Task: estimate the r2SCAN meta-GGA result for InZn2Ca (Pmma).
Answer: reflectance at a wavelength of 450 nm 65 %, reflectance at a wavelength of 550 nm 67 %, reflectance at a wavelength of 633 nm 66 % and reflectance at a wavelength of 650 nm 66 %

Q: What does r2SCAN meta-GGA give for Ba2Cu3O4F2 (I4/mmm) (at 300 K)?
A: The median speed of the phonons responsible for heat conduction along the hardest heat-flow direction is 1.4 km/s and the median lifetime of heat-carrying phonons along the direction of lowest thermal conductivity is 3.4 ps.

Q: What does r2SCAN meta-GGA give for HfZrRu2 (Fm-3m)?
A: The cell volume per atom is 17.1 Å³/atom.

Q: What does r²SCAN+U give for Sr2ZrVO6 (P21/c)?
A: The Curie temperature (Tc) is 22 K, the mean-field ordering temperature is 32 K, the Weiss temperature is 32 K, the magnon band width is 41 meV, the spin stiffness D is 60 meV Å² and the exchange stiffness is 0.19 pJ/m.